{"formula": "BaCaHg", "sg": "I4mm", "xc": "PBEsol", "ρ_calc [g/cc]": 5.84, "DOS(E_F) [per eV per atom]": 0.90}
{"formula": "MnO₄Pb", "sg": "I4₁md, tetragonal", "xc": "r²SCAN+U", "ρ_calc [g/cc]": 7.79, "energy relative to competing phases [meV/atom]": 123}
{"formula": "ZnO (zinc oxide)", "sg": "F4̄3m, cubic", "case": "under biaxial strain of +1.2% in the (001) plane", "xc": "PBEsol", "ρ_calc [g/cc]": 5.679, "mean distance to the closest neighbouring atom [Å]": 1.978, "shortest Zn–neighbor distance in the first coordination shell [Å]": 1.978, "largest Zn–ligand distance in the first coordination shell [Å]": 1.978, "lattice strain perpendicular to the (001) planes [%]": -1.890, "experiment": "unstrained ZnO (zincite, P63mc): density 5.61 g/cm³"}
{"formula": "Pd₅SeZn", "sg": "P4/mmm, tetragonal", "xc": "r²SCAN", "ρ_calc [g/cc]": 10.26, "energy relative to competing phases [meV/atom]": -15, "E_coh [eV per atom]": 3.84, "DOS(E_F) [per eV per atom]": 0.26}
{"formula": "KRuF₆ (potassium hexafluororuthenate(V))", "sg": "R3̄m, rhombohedral", "xc": "r²SCAN", "ρ_calc [g/cc]": 3.54, "energy relative to competing phases [meV/atom]": -162, "E_coh [eV per atom]": 3.93}
{"formula": "Ag₂Se (silver selenide)", "sg": "P2₁/c, monoclinic", "xc": "r²SCAN", "ρ_calc [g/cc]": 8.01, "energy relative to competing phases [meV/atom]": 13, "E_coh [eV per atom]": 2.87, "DOS(E_F) [per eV per atom]": 0.01, "experiment": "Ag2Se (P212121): cohesive energy 2.91 eV per atom (heats of formation); Ag2Se (naumannite, P212121): density 8.24 g/cm³ (calculated from X-ray cell)"}
{"formula": "GeNiS", "sg": "P2₁3, cubic", "xc": "r²SCAN", "ρ_calc [g/cc]": 6.11, "E_coh [eV per atom]": 4.22}
{"formula": "YFeSbO6", "sg": "P312", "xc": "r²SCAN+U", "ρ_calc [g/cc]": 5.41, "energy relative to competing phases [meV/atom]": 80}
{"formula": "sulvanite copper niobium selenide", "sg": "P4̄3m, cubic", "xc": "r²SCAN+rVV10", "ρ_calc [g/cc]": 5.63, "energy relative to competing phases [meV/atom]": -72, "E_coh [eV per atom]": 4.32}
{"formula": "Ba₂CuLaSe₄", "sg": "Cmc2₁, orthorhombic", "xc": "r²SCAN+rVV10", "ρ_calc [g/cc]": 5.50, "energy relative to competing phases [meV/atom]": 41, "E_coh [eV per atom]": 4.92}
{"formula": "Cd₅Hg₆Sr₃Te₂", "sg": "R3̄m, rhombohedral", "xc": "r²SCAN+rVV10", "ρ_calc [g/cc]": 8.71, "energy relative to competing phases [meV/atom]": 34}
{"formula": "K₂MnO₄V", "sg": "Pc, monoclinic", "xc": "r²SCAN+U", "ρ_calc [g/cc]": 3.16, "energy relative to competing phases [meV/atom]": 74}
{"formula": "Os₃Zr₄", "sg": "I4/mmm, tetragonal", "case": "non-spin-polarized", "xc": "r²SCAN", "ρ_calc [g/cc]": 12.21, "E_coh [eV per atom]": 7.26, "DOS(E_F) [per eV per atom]": 0.48}
{"formula": "NbNiSe₂", "sg": "P6₃/mmc, hexagonal", "xc": "PBE", "ρ_calc [g/cc]": 7.54, "energy relative to competing phases [meV/atom]": 165, "E_coh [eV per atom]": 4.75, "DOS(E_F) [per eV per atom]": 0.39}
{"formula": "Ru₂Y₅", "sg": "C2/c, monoclinic", "xc": "r²SCAN", "ρ_calc [g/cc]": 5.88, "energy relative to competing phases [meV/atom]": -6, "E_coh [eV per atom]": 5.06, "DOS(E_F) [per eV per atom]": 0.77}
{"formula": "BN₂U₂", "sg": "Cmcm, orthorhombic", "xc": "r²SCAN", "ρ_calc [g/cc]": 13.21, "E_coh [eV per atom]": 6.65, "DOS(E_F) [per eV per atom]": 0.69}
{"formula": "Ir₂MnZr", "sg": "Fm3̄m, cubic", "xc": "PBEsol", "ρ_calc [g/cc]": 14.08, "DOS(E_F) [per eV per atom]": 0.20}
{"formula": "ordered Cd₀.₅Zn₀.₂₅Hg₀.₂₅S₀.₅Se₀.₅", "sg": "Pm, monoclinic", "case": "superlattice period 2 + 2", "xc": "PBE", "ρ_calc [g/cc]": 5.609, "mean distance to the closest neighbouring atom [Å]": 2.523, "a-axis length [Å]": 8.433, "b-axis lattice constant [Å]": 4.191, "cell parameter along the c axis [Å]": 11.94, "lattice angle β of the conventional cell [degrees]": 90.34}
{"formula": "Fe₈Ge₃O₁₆", "sg": "P1, triclinic", "xc": "r²SCAN+U", "ρ_calc [g/cc]": 5.23, "energy relative to competing phases [meV/atom]": 38}
{"formula": "LaCuH", "sg": "P4/mmm", "xc": "r²SCAN", "ρ_calc [g/cc]": 6.78, "E_coh [eV per atom]": 3.66, "DOS(E_F) [per eV per atom]": 0.474}
{"formula": "BiCuO₂", "sg": "P2/c, monoclinic", "xc": "PBEsol", "ρ_calc [g/cc]": 7.19}
{"formula": "LaBAs2", "sg": "I-42d", "xc": "r²SCAN", "ρ_calc [g/cc]": 6.13, "E_coh [eV per atom]": 4.58, "DOS(E_F) [per eV per atom]": 0.23}
{"formula": "AlO(OH)", "sg": "Cmc21", "xc": "r²SCAN+D4", "ρ_calc [g/cc]": 3.15, "energy relative to competing phases [meV/atom]": 12, "experiment": "AlO(OH) (orthorhombic): density 3.44 g/cm³"}
{"formula": "BaLaAu", "sg": "P63/mmc", "xc": "r²SCAN+rVV10", "ρ_calc [g/cc]": 8.18, "E_coh [eV per atom]": 3.83, "DOS(E_F) [per eV per atom]": 1.067}
{"formula": "F₆GeHg₃S₂", "sg": "P3̄m1, trigonal", "xc": "r²SCAN+D4", "ρ_calc [g/cc]": 6.47}
{"formula": "TlBiS₂ (thallium bismuth sulfide)", "sg": "R3̄m, rhombohedral", "xc": "r²SCAN+rVV10", "ρ_calc [g/cc]": 7.41, "energy relative to competing phases [meV/atom]": -21, "E_coh [eV per atom]": 3.26}
{"formula": "CrPTe₃", "sg": "C2/m, monoclinic", "xc": "r²SCAN+rVV10", "ρ_calc [g/cc]": 5.62, "E_coh [eV per atom]": 3.12, "DOS(E_F) [per eV per atom]": 0.356}
{"formula": "RbTaO₃ (rubidium tantalate)", "sg": "P4mm, tetragonal", "xc": "r²SCAN", "ρ_calc [g/cc]": 6.44, "energy relative to competing phases [meV/atom]": 25, "E_coh [eV per atom]": 6.27}
{"formula": "ZrI₂ (zirconium diiodide)", "sg": "Pmn2₁, orthorhombic", "xc": "vdW-DF3-opt2", "ρ_calc [g/cc]": 6.07, "energy relative to competing phases [meV/atom]": -70}
{"formula": "Ge₆Pd₆Rb₃Sr₂", "sg": "I4/mmm, tetragonal", "xc": "r²SCAN+rVV10", "ρ_calc [g/cc]": 5.25, "energy relative to competing phases [meV/atom]": 37, "E_coh [eV per atom]": 3.91, "DOS(E_F) [per eV per atom]": 0.59}
{"formula": "Be₁₃La", "sg": "Fm3̄c, cubic", "xc": "r²SCAN+rVV10", "ρ_calc [g/cc]": 3.02, "energy relative to competing phases [meV/atom]": -81, "E_coh [eV per atom]": 4.05, "DOS(E_F) [per eV per atom]": 0.19, "experiment": "density 2.98 g/cm³ (X-ray density)"}
{"formula": "NiAs-type PtSb", "sg": "P63/mmc", "xc": "PBEsol", "ρ_calc [g/cc]": 12.79, "mean distance to the closest neighbouring atom [Å]": 2.749, "a-axis length [Å]": 4.172, "cell parameter along the c axis [Å]": 5.459, "avg. NN distance at the Pt site (8 neighbors) [Å]": 2.759, "experiment": "a = 4.13 Å (NiAs type, X-ray diffraction)"}